Computed values

Compound; Space group; Functional; Remark; Result
YMn2Al2C (yttrium manganese aluminum carbide); P4/mmm, tetragonal; DFT-r2SCAN; -; unit cell volume (Z = 1) 91.38 Å³
Ti2Pt2NiCuAl2; P-4m2, tetragonal; DFT (LDA); -; volume of the unit cell (8 atoms) 109.0 Å³
ilmenite magnesium metastannate; -; SevenNet-0+D3(BJ) (machine-learned potential); -; "unit cell volume (hexagonal axes, Z = 6) 344.1 Å³; volume per atom 11.47 Å³"
Mo4SSe7; P3m1; GFN1-xTB (tight binding); doubtful: it relaxed to a cell whose proportions differ from the given one's by over 8%; unit cell volume (12 atoms) 239.5 Å³
Mg4HgZn3Te8 (magnesium mercury zinc telluride); P-4, tetragonal; r2SCAN+rVV10; -; "conventional cell volume 503.8 Å³; number of formula units Z 1; volume per atom 31.49 Å³"
CaMg5TlF (calcium magnesium thallium fluoride); P4/nmm, tetragonal; r2SCAN+rVV10; -; "volume of the conventional unit cell (Z = 2) 345.9 Å³; volume per atom 21.62 Å³"
Hf2TiS4Se2; Cm; HSE06+D3; -; "cell volume 406.9 Å³; number of formula units Z 2"
Pd2GaSn intermetallic; P2_1/m, monoclinic; DFT-r2SCAN; -; "unit cell volume 141.6 Å³; number of formula units Z 2; volume per atom 17.70 Å³"
BaLaFeO4 (barium lanthanum iron oxide); I4mm, tetragonal; DFT-r2SCAN; -; "unit cell volume (Z = 2) 206.4 Å³; volume per atom 14.74 Å³"
PbSc2B2O7; R32; DFT-PBE; -; "volume of the unit cell (hexagonal axes) 616.6 Å³; number of formula units Z 3; volume per atom 17.13 Å³"
NaLi4F5 (sodium lithium fluoride); Cmc2_1, orthorhombic; DFT-r2SCAN; -; "conventional cell volume 431.2 Å³; number of formula units Z 4"
Ti3S4F; C2/m; r2SCAN+rVV10; -; "unit cell volume 267.4 Å³; number of formula units Z 2"